Simulation summary

r²SCAN+rVV10 predicts that HgF (space group I4/mmm) has a gap slope with pressure of -155 meV/GPa, a calculated gap slope with log volume of 6.78 eV, a calculated least direct gap slope with log volume of 0.81 eV and a hydrostatic bulk modulus of 43.7 GPa.
r2SCAN predicts that SrGa₂(P₂O₇)₂ (space group P1̄) has a gap slope with pressure of 81.5 meV/GPa, a calculated gap slope with log volume of -6.70 eV, a calculated least direct gap slope with log volume of -7.86 eV and a hydrostatic bulk modulus of 82.3 GPa.
r2SCAN gives SrBi₄Si₃O₁₃ (space group P6₃) a gap slope with pressure of -2.3 meV/GPa, a calculated gap slope with log volume of 0.18 eV, a calculated least direct gap slope with log volume of -0.37 eV and a hydrostatic bulk modulus of 76.8 GPa.
r2SCAN gives YNbCo₂Sb₂ (space group Pmn2₁) a gap slope with pressure of 6.0 meV/GPa, a calculated gap slope with log volume of -0.74 eV and a hydrostatic bulk modulus of 124 GPa.
r2SCAN gives Ca₂ScAlSe₅ (space group Cmc2₁) a gap slope with pressure of -49.3 meV/GPa, a calculated gap slope with log volume of 2.14 eV, a calculated least direct gap slope with log volume of 1.92 eV and a hydrostatic bulk modulus of 43.4 GPa.
r2SCAN predicts that Ho₂ZrS₅ (space group Pnma) (remark: 4f levels left out) has a gap slope with pressure of -15.9 meV/GPa, a calculated gap slope with log volume of 1.47 eV, a calculated least direct gap slope with log volume of 1.47 eV and a hydrostatic bulk modulus of 92.1 GPa.
r²SCAN+rVV10 gives RbBi₂Br₇ (space group P1̄) a gap slope with pressure of -75.8 meV/GPa, a calculated gap slope with log volume of 1.17 eV, a calculated least direct gap slope with log volume of 1.36 eV and a hydrostatic bulk modulus of 15.5 GPa.
r²SCAN+rVV10 predicts that AgPb₄O₄Cl (space group P4/n) has a gap slope with pressure of -129 meV/GPa, a calculated gap slope with log volume of 3.05 eV, a calculated least direct gap slope with log volume of -0.08 eV and a hydrostatic bulk modulus of 23.5 GPa.
r2SCAN predicts that La₇YAl₈O₂₄ (space group Pm3̄m) has a gap slope with pressure of 9.7 meV/GPa, a calculated gap slope with log volume of -2.07 eV and a hydrostatic bulk modulus of 213 GPa.
r²SCAN+U gives FeCrF₆ (space group R3̄) a gap slope with pressure of 8.2 meV/GPa, a calculated gap slope with log volume of -0.25 eV, a calculated least direct gap slope with log volume of -0.32 eV, a log moment slope with log volume of -0.01 and a hydrostatic bulk modulus of 30.6 GPa.
r2SCAN predicts that Cs₂Li₂GeO₄ (space group P1̄) has a gap slope with pressure of 143 meV/GPa, a calculated gap slope with log volume of -5.18 eV, a calculated least direct gap slope with log volume of -4.96 eV and a hydrostatic bulk modulus of 36.3 GPa.
r2SCAN gives Li₂PdP₂O₇ (space group Imma) a gap slope with pressure of -32.4 meV/GPa, a calculated gap slope with log volume of 0.88 eV, a calculated least direct gap slope with log volume of 0.71 eV and a hydrostatic bulk modulus of 27.3 GPa.
r²SCAN+rVV10 predicts that C₈H₄Br₆ (space group C2/c) has a gap slope with pressure of -142 meV/GPa, a calculated gap slope with log volume of 1.70 eV, a calculated least direct gap slope with log volume of 1.61 eV and a hydrostatic bulk modulus of 12.0 GPa.
r2SCAN predicts that CaSiTeO₆ (space group P312) has a gap slope with pressure of 40.2 meV/GPa, a calculated gap slope with log volume of -4.69 eV, a calculated least direct gap slope with log volume of -5.52 eV and a hydrostatic bulk modulus of 117 GPa.
r²SCAN+U gives KSrCrO₄ (space group Pnma) a gap slope with pressure of -10.5 meV/GPa, a calculated gap slope with log volume of 0.63 eV, a calculated least direct gap slope with log volume of 0.63 eV, a log moment slope with log volume of 0.12 and a hydrostatic bulk modulus of 60.4 GPa.
r²SCAN+U predicts that ZnAl₂VO₆ (space group C2/c) has a gap slope with pressure of 7.3 meV/GPa, a calculated gap slope with log volume of -1.01 eV, a calculated least direct gap slope with log volume of -1.02 eV, a log moment slope with log volume of 0.12 and a hydrostatic bulk modulus of 139 GPa.
r2SCAN gives Ca₂ZnMoO₆ (space group P2₁/c) a gap slope with pressure of -7.7 meV/GPa, a calculated gap slope with log volume of 1.19 eV, a calculated least direct gap slope with log volume of 1.49 eV and a hydrostatic bulk modulus of 155 GPa.
r2SCAN gives SnNb₃(PO₄)₆ (space group R3) a gap slope with pressure of 19.2 meV/GPa, a calculated gap slope with log volume of -1.19 eV, a calculated least direct gap slope with log volume of -1.09 eV and a hydrostatic bulk modulus of 62.0 GPa.
r2SCAN gives GaTaF₆ (space group Fm3̄m) a gap slope with pressure of -561 meV/GPa, a calculated gap slope with log volume of 9.17 eV, a calculated least direct gap slope with log volume of 9.17 eV and a hydrostatic bulk modulus of 16.4 GPa.
r²SCAN+rVV10 predicts that CsP₅ (space group Pmc2₁) has a gap slope with pressure of -1.1 meV/GPa, a calculated gap slope with log volume of 0.03 eV, a calculated least direct gap slope with log volume of -0.39 eV and a hydrostatic bulk modulus of 23.2 GPa.
r2SCAN gives Ca₂Sn₃O₈ (space group P6₃mc) a gap slope with pressure of 48.0 meV/GPa, a calculated gap slope with log volume of -5.18 eV, a calculated least direct gap slope with log volume of -5.35 eV and a hydrostatic bulk modulus of 108 GPa.
r2SCAN predicts that NaAu(IO₃)₄ (space group P1) has a gap slope with pressure of -3.8 meV/GPa, a calculated gap slope with log volume of 0.08 eV, a calculated least direct gap slope with log volume of -0.17 eV and a hydrostatic bulk modulus of 21.0 GPa.
r²SCAN+rVV10 gives Cs₂Mg₃SiAs₄ (space group C222) a gap slope with pressure of 56.7 meV/GPa, a calculated gap slope with log volume of -1.54 eV, a calculated least direct gap slope with log volume of -1.79 eV and a hydrostatic bulk modulus of 27.1 GPa.
r2SCAN predicts that Li2SrThF8 (space group I-4) has a gap slope with pressure of 36.2 meV/GPa, a calculated gap slope with log volume of -2.43 eV, a calculated least direct gap slope with log volume of -2.68 eV and a hydrostatic bulk modulus of 67.0 GPa.
r2SCAN gives Pb2YSbO6 (space group C2/c) a gap slope with pressure of -15.4 meV/GPa, a calculated gap slope with log volume of 1.75 eV, a calculated least direct gap slope with log volume of 1.76 eV and a hydrostatic bulk modulus of 114 GPa.
r2SCAN gives Ag₂Nb₄O₁₁ (space group R3̄c) a gap slope with pressure of -1.6 meV/GPa, a calculated gap slope with log volume of 0.28 eV, a calculated least direct gap slope with log volume of 0.84 eV and a hydrostatic bulk modulus of 170 GPa.
r²SCAN+rVV10 predicts that BaSiAs2 (space group I-42d) has a gap slope with pressure of -103 meV/GPa, a calculated gap slope with log volume of 4.88 eV, a calculated least direct gap slope with log volume of 4.88 eV and a hydrostatic bulk modulus of 47.3 GPa.
r2SCAN predicts that NiGaV₃Se₈ (space group R3m) has a gap slope with pressure of -16.5 meV/GPa, a calculated gap slope with log volume of 0.97 eV, a log moment slope with log volume of 0.56 and a hydrostatic bulk modulus of 58.8 GPa.
r²SCAN+U gives MgMnSiO₄ (space group Pnma) a gap slope with pressure of 3.1 meV/GPa, a calculated gap slope with log volume of -0.39 eV, a calculated least direct gap slope with log volume of -0.24 eV, a log moment slope with log volume of 0.06 and a hydrostatic bulk modulus of 127 GPa.
r2SCAN predicts that Ca₃Si₄ (space group P6₃/m) has a gap slope with pressure of -3.4 meV/GPa, a calculated gap slope with log volume of 0.21 eV, a calculated least direct gap slope with log volume of 0.10 eV and a hydrostatic bulk modulus of 60.9 GPa.
r2SCAN predicts that DyAsTe (space group Pnma) (remark: 4f levels left out) has a gap slope with pressure of 0.5 meV/GPa, a calculated gap slope with log volume of -0.04 eV, a calculated least direct gap slope with log volume of -0.54 eV and a hydrostatic bulk modulus of 70.2 GPa.
r²SCAN+rVV10 gives AuSbS2 (space group C2/c) a gap slope with pressure of -254 meV/GPa, a calculated gap slope with log volume of 4.05 eV, a calculated least direct gap slope with log volume of 4.05 eV and a hydrostatic bulk modulus of 16.0 GPa.